compound, space group, functional, result
K₃InBr₄, "I4/mmm, No. 139", r2SCAN+D3(BJ)-ATM, cell volume 566.0 Å³; number of formula units Z 2
Hf₃VB₄, "Pm, No. 6", DFT-PBE, cell volume (Z = 1) 96.82 Å³
Y₂Ge₅, "Immm, No. 71", DFT-r2SCAN, cell volume (Z = 4) 588.8 Å³
Nb₃VO₁₀, "Pm, No. 6", r2SCAN+D3(BJ), cell volume (Z = 1) 188.5 Å³
Mg₄S₂SeTe, "R3m, No. 160", vdW-DF3-opt2, cell volume (hexagonal axes) 626.8 Å³; number of atoms in the cell 24
zircon-type terbium vanadate, -, DFT-r2SCAN, cell volume 323.6 Å³; number of formula units Z 4
Nb₃Al₅, "Cmmm, No. 65", DFT (LDA), cell volume 251.6 Å³; number of formula units Z 2
Lu₂In₂GaN₅, "R3̄m, No. 166", OFR2, cell volume (hexagonal axes) 366.4 Å³; number of formula units Z 3
KScO₂, "P6₃/mmc, No. 194", DFT (LDA), cell volume (Z = 2) 103.1 Å³
Li₃AgCl₄, "Pmn2₁, No. 31", DFT-r2SCAN, cell volume 349.4 Å³; number of atoms in the cell 16
CaTiO3, R3c, DFT-PBEsol, cell volume (hexagonal axes) 336.5 Å³; number of formula units Z 6
Ni₂CoAl₅, "Imm2, No. 44", DFT-r2SCAN, cell volume (16 atoms) 201.7 Å³
β-copper(I) bromide, "P6₃mc, No. 186", DFT-PBEsol, cell volume (4 atoms) 86.97 Å³
FeB2, P21/m, DFT-r2SCAN, cell volume (Z = 6) 127.3 Å³
InGa3P3Sb, P1, MACE-MPA-0 (machine-learned potential), cell volume 194.6 Å³; number of formula units Z 1
Sc₃Mg₁₂Si, "P2₁/m, No. 11", DFT-r2SCAN, cell volume 717.1 Å³; number of formula units Z 2